hexagonal GeSb<sub>4</sub>Te<sub>7</sub>; r2SCAN+D4; magnetic moment 0.00 μB per formula unit
KMgAs in No. 194; HSEsol; magnetic moment 0.00 μB per formula unit
Cs2CuMnCl6 in C2/m; r2SCAN; magnetic moment 4.0 μB per formula unit
CuMg<sub>2</sub>O<sub>3</sub> in No. 12; r2SCAN; magnetic moment 0.00 μB per formula unit
GdOCl in P4/nmm; PBEsol+SOC (remark: other calculations of this phase find no net moment); magnetic moment 6.95 μB per formula unit
Cu2Zn in Immm; r2SCAN; magnetic moment 0.00 μB per formula unit
ThRu in No. 221; r2SCAN+rVV10; magnetic moment 0.00 μB per formula unit
KBa2Te3 in C2/m; r2SCAN+rVV10; magnetic moment 0.00 μB per formula unit